Simulation summary

Crystal & Space group & Method & Cell volume V (Z = 2) [Å³] \\
\hline
HgAgCsSe$_{2}$ & I-4m2 & rMS-RPBEl & 311.4 \\